Simulation summary

We ran r2SCAN+rVV10 with HSE06 band edges on the MgB4(101)/rhombohedral GeTe(11-20) interface and found that its conduction-band edge of MgB4 above that of GeTe is 0.30 eV.